Computed values

Q: What does r²SCAN+rVV10 shifted to the HSE06 gap give for ordered HfSe1.5S1.5 (Pm)?
A: The refractive index at long wavelengths is 2.86, the electronic permittivity is 8.21, the refractive index at 589 nm is 3.44, the birefringence at long wavelengths is 0.390, the birefringence at 589 nm is 0.967 and the onset of direct absorption at 1 per μm is 1.97 eV.